DFT results

Mn2Ni5Ga (space group I4/mmm) by r²SCAN → E_form -0.26 eV per atom
CsLiFe2Cl8 (space group C2/m, no. 12) by r2SCAN+U+rVV10 → E_form -1.44 eV per atom
Cu2HgGeS3Te (space group Cm) by r2SCAN+D3(BJ) → E_form -0.33 eV per atom
BeCd4Se2S3 (space group C2, no. 5) by r²SCAN → E_form -0.82 eV per atom